* YSc2Al2P5 (R3m): DFT (PBE) unit cell volume (hexagonal axes) 556.6 Å³, number of formula units Z 3
* BaB2C4 (Ama2): DFT (r2SCAN) unit cell volume (Z = 4) 372.4 Å³, volume per atom 13.30 Å³
* CrFe2Pd8 (C2/m): DFT (r2SCAN) (remark: not the ground state) unit cell volume (22 atoms) 320.2 Å³, volume per atom 14.56 Å³
* TiV2Mn (Immm): DFT (PBEsol) unit cell volume (8 atoms) 102.8 Å³
* B2 CoFe (Pm-3m): rSCAN unit cell volume 22.68 Å³, number of formula units Z 1, volume per atom 11.34 Å³
* Cu3Mo4Te8Br3 (R3): DFT (r2SCAN) unit cell volume (hexagonal axes, Z = 3) 1389 Å³
* La2Pd2In3 (C2/m): DFT (r2SCAN) unit cell volume (Z = 2) 337.5 Å³
* Cu5S4Te (I-4): DFT (PBEsol) unit cell volume 362.4 Å³, number of formula units Z 2
* BaRuO4 (I41/a): DFT (r2SCAN) unit cell volume (24 atoms) 400.6 Å³
* K2Pd3O4 (Fddd): r2SCAN+rVV10 unit cell volume (Z = 8) 1179 Å³
* Th3GeO4 (P4/mmm): DFT (r2SCAN) unit cell volume 140.6 Å³, number of formula units Z 1
* CdLaPt2Al2 (P-3m1): DFT (PBEsol) unit cell volume 116.6 Å³, number of formula units Z 1
* NiZn2 (Pnma): DFT (r2SCAN) unit cell volume 147.1 Å³, number of atoms in the cell 12
* NaSrRu4Ge4 (F222): DFT (r2SCAN) unit cell volume 806.0 Å³, number of formula units Z 4
* Ge5Si2C (Cmm2): optB88-vdW unit cell volume (Z = 2) 316.1 Å³, volume per atom 19.76 Å³
* Mg3MnO4 (Cmmm): r2SCAN+U unit cell volume 156.0 Å³, number of atoms in the cell 16, volume per atom 9.750 Å³
* WCuSi (Pnma): DFT (r2SCAN) unit cell volume (Z = 4) 156.7 Å³
* In4SbAs3 (P-43m): SCAN unit cell volume (8 atoms) 238.7 Å³
* AlAg3 (Pm-3m): MACE-MPA-0 (machine-learned potential) unit cell volume (Z = 1) 68.76 Å³
* Sr2AcCu3O6 (C2/m): r2SCAN+rVV10 unit cell volume 325.0 Å³, number of formula units Z 2
* CeSCl (Pbca): r2SCAN+rVV10 unit cell volume (Z = 8) 643.0 Å³
* Sn2Ge3Se2Te3 (C2/m): DFT (PBEsol) unit cell volume 518.9 Å³, number of formula units Z 2, volume per atom 25.94 Å³
* In2GaAlO6 (Cm): SevenNet-l3i5 (machine-learned potential) unit cell volume (20 atoms) 247.6 Å³
* Co3Ni2Pt (C2): DFT (r2SCAN) unit cell volume 277.2 Å³, number of formula units Z 4